According to PET-OMAD-S (machine-learned potential), As1 Bi2 In4 P1 in Amm2 has a cell volume V (16 atoms) of 511.1 Å³.